[r2SCAN, harmonic] CoNiBe3 (space group Cmcm), element: Ni: r2SCAN rms vibrational amplitude of Ni per Cartesian direction at 298 K = 0.058 Å